First-principles data

formula, symmetry, functional, result
CsRbAuH3, "P6_3/mmc, No. 194", r2SCAN with spin–orbit coupling, spin splitting ΔEVB 0.00 meV; coefficient α of the SOC-induced valence-band spin splitting 0.00 eV Å; CB spin splitting 0.00 meV; conduction-band spin-splitting coefficient α 0.00 eV Å
tantalum(IV) selenide, "P6_3mc, No. 186", r2SCAN+rVV10, mean atoms-in-molecules (AIM) charge on Ta 1.72 e; mean atoms-in-molecules (AIM) charge on Se -0.86 e
Ca2ScPd2, "P4/mbm, No. 127", r2SCAN meta-GGA, interband imaginary permittivity ε″ at 3 eV 9.1; interband imaginary permittivity ε″ at 5 eV 4.3
Cu3TiS4, "I-42m, No. 121", r2SCAN meta-GGA, compression modulus 85 GPa